Calculated properties

## FeO(OH)·2H2O (space group P21)
r2SCAN+rVV10 results
energy above the convex hull of competing phases: 57 meV atom⁻¹